Simulation summary

## monoclinic CoSb2 (space group P21/c)
DFT (r2SCAN) results
volume of the unit cell (12 atoms): 241.0 Å³

## SnGe3C2 (space group P3m1)
hybrid DFT (HSE06) results
volume of the unit cell: 101.1 Å³
number of formula units Z: 1